{"formula": "In", "sg": "No. 229", "xc": "optB88-vdW", "unit-cell volume (2 atoms) [Å³]": 56.58}
{"formula": "AcNi2Bi2", "sg": "P4/nmm", "xc": "DFT (r2SCAN)", "unit-cell volume (10 atoms) [Å³]": 229.8}
{"formula": "CoPW", "sg": "No. 62", "xc": "DFT-PBE", "unit-cell volume (12 atoms) [Å³]": 147.0}
{"formula": "Ca₂O₇SrTi₂", "sg": "No. 36", "xc": "DFT (r2SCAN)", "unit-cell volume (48 atoms) [Å³]": 586.6}
{"formula": "CaYPt2", "sg": "C2", "xc": "SevenNet-l3i5 (machine-learned potential)", "unit-cell volume [Å³]": 181.6, "number of formula units Z": 2}
{"formula": "Ag₃NaS₂", "sg": "No. 227", "xc": "DFT (LDA)", "unit-cell volume (96 atoms) [Å³]": 1740}
{"formula": "AgNbO3", "sg": "Pm-3m", "xc": "r²SCAN+rVV10", "unit-cell volume (Z = 1) [Å³]": 61.70}
{"formula": "Nb₂PdS₄Se₂", "sg": "No. 12", "xc": "r²SCAN+D3(BJ)", "unit-cell volume [Å³]": 362.2, "number of formula units Z": 2}